Simulation summary

[r2SCAN+rVV10] CdFr2Br2Cl2 (space group No. 139): EFG Vzz (Fr) = 2.32 ×10²¹ V/m², francium electric field gradient (EFG) asymmetry parameter = 0.00, EFG Vzz (Cd) = -4.86 ×10²¹ V/m², cadmium electric field gradient (EFG) asymmetry parameter = 0.00, EFG Vzz (Br) = 17.5 ×10²¹ V/m², bromine electric field gradient (EFG) asymmetry parameter = 0.00
[r²SCAN] RuCaO4F (space group No. 12): EFG Vzz (Ca) = -2.39 ×10²¹ V/m², calcium electric field gradient (EFG) asymmetry parameter = 0.49, magnitude of the Ca quadrupole coupling constant = 2.36 MHz, highest Ca NQR frequency = 0.493 MHz, EFG Vzz (Ru) = -14.3 ×10²¹ V/m², ruthenium electric field gradient (EFG) asymmetry parameter = 0.12
[r²SCAN] YPb2SbO6 (space group No. 15): EFG Vzz (Pb) = -15.6 ×10²¹ V/m², lead electric field gradient (EFG) asymmetry parameter = 0.22, EFG Vzz (Y) = -2.80 ×10²¹ V/m², yttrium electric field gradient (EFG) asymmetry parameter = 0.98, EFG Vzz (Sb) = 3.48 ×10²¹ V/m², antimony electric field gradient (EFG) asymmetry parameter = 0.27
[r²SCAN] In4Ca5Ge (space group No. 123): EFG Vzz (Ge) = 0.90 ×10²¹ V/m², germanium electric field gradient (EFG) asymmetry parameter = 0.00, magnitude of the Ge quadrupole coupling constant = 4.27 MHz, highest Ge NQR frequency = 0.712 MHz
[r2SCAN+rVV10] NpBaRb2S4 (space group No. 10): EFG Vzz (Ba) = -10.4 ×10²¹ V/m², barium electric field gradient (EFG) asymmetry parameter = 0.98, magnitude of the Ba quadrupole coupling constant = 59.4 MHz, highest Ba NQR frequency = 34.1 MHz
[r2SCAN+U] UGaKBr6 (space group No. 163): EFG Vzz (K) = 0.23 ×10²¹ V/m², potassium electric field gradient (EFG) asymmetry parameter = 0.00, magnitude of the K quadrupole coupling constant = 0.332 MHz, highest K NQR frequency = 0.166 MHz, EFG Vzz (Ga) = 0.50 ×10²¹ V/m², gallium electric field gradient (EFG) asymmetry parameter = 0.00
[r²SCAN] CuCoSr2P2 (space group No. 187): EFG Vzz (Sr) = -3.72 ×10²¹ V/m², strontium electric field gradient (EFG) asymmetry parameter = 0.42, magnitude of the Sr quadrupole coupling constant = 27.5 MHz, highest Sr NQR frequency = 4.51 MHz, EFG Vzz (Co) = -9.01 ×10²¹ V/m², cobalt electric field gradient (EFG) asymmetry parameter = 0.94
[r²SCAN] Yb3BiRu4O14 (space group R-3m): EFG Vzz (Bi) = -15.7 ×10²¹ V/m², bismuth electric field gradient (EFG) asymmetry parameter = 0.31, magnitude of the Bi quadrupole coupling constant = 160 MHz, highest Bi NQR frequency = 26.5 MHz